1. cubic GeF4 in I-43m: HSE06+D3 (remark: doubtful: two programs disagree under rVV10) conventional cell volume (10 atoms) 164.2 Å³, volume per atom 16.42 Å³
2. tetragonal Ni6CoTi in P4/mmm: EAM (force field) volume of the conventional unit cell (Z = 1) 92.50 Å³
3. face-centered cubic Co: RPBE cell volume V 44.72 Å³, number of atoms in the cell 4, volume per atom 11.18 Å³
4. tetragonal Na5K2O2Cl3 in I4/mmm: r2SCAN volume of the unit cell (24 atoms) 502.1 Å³, volume per atom 20.92 Å³
5. monoclinic AlB3P3As in Pm: PBEsol unit-cell volume 113.0 Å³, number of atoms in the cell 8
6. hexagonal CuHf4GeC2 in P-6m2: PET-OMAD-S (machine-learned potential) unit cell volume (Z = 1) 122.7 Å³
7. cubic BiRhCa in F-43m: r2SCAN unit cell volume (12 atoms) 294.6 Å³
8. GdHgPb in P63/mmc: PBE volume of the unit cell 165.0 Å³, number of atoms in the cell 6
9. tetragonal Pd4Ti3 in I4/mmm: r2SCAN unit cell volume 217.8 Å³, number of atoms in the cell 14, volume per atom 15.56 Å³
10. triclinic GaAlZn2Ag2S6 in P1: r2SCAN volume of the unit cell (12 atoms) 249.3 Å³
11. tetragonal Mg3BN3 in P4/mmm: MACE-MPA-0 (machine-learned potential) volume of the unit cell (Z = 1) 76.30 Å³, volume per atom 10.90 Å³
12. RuSi2 in I4/mcm: PBEsol conventional cell volume (12 atoms) 166.3 Å³